When TlLa$_2$CuSe$_4$ [Cmcm] is calculated with r2SCAN meta-GGA, the unit cell volume is 924.8 Å³ and the number of formula units Z is 4.
We ran rev-vdW-DF2 on BaPdTe [P-6m2] and found that its cell volume is 90.02 Å³ and its number of atoms in the cell is 3.